hexagonal ordered Hf₀.₅Zr₁.₅NbN₃ (P6̄m2) | DFT-PBEsol | unit cell volume 134.8 Å³ | number of atoms in the cell 12